Calculated properties

monoclinic MgPb2As2 (C2/m, No. 12) was studied in MACE-MPA-0 (machine-learned potential), where its conventional cell volume (Z = 2) equals 273.6 Å³.